Compound; Symmetry; Theory; Remark; Net moment per formula unit [μB]
B2O3; R3m; DFT-r2SCAN; -; 0.00
tetragonal BaSi₂S₅; No. 121; DFT-r2SCAN; -; 0.00
Ba4Sr4Y4Al3SiO17N2F; Pm; DFT-r2SCAN; -; 0.00
Hf3VN4; Pm-3m; LDA (VWN); not the ground state; 1.37
orthorhombic FeRhPdNi; No. 47; DFT-PBE; -; 4.96
Mn2VSi; Fm-3m; DFT-r2SCAN; -; 1.0
Pr2IrPt3; P4332; DFT-r2SCAN; 4f moments left out; 0.00
triclinic copper tungstate; No. 2; HSE06+D3; in its own antiferromagnetic order; 0.00
rhombohedral PtGaSi; No. 166; DFT-r2SCAN; -; 0.00
cubic K₂Sn₂O₃; -; DFT-r2SCAN; -; 0.00
orthorhombic Dy₂ZnS₄; No. 62; r²SCAN+rVV10; 4f moments left out; 0.00
orthorhombic potassium tin tribromide; No. 62; DFT-HSE06; -; 0.00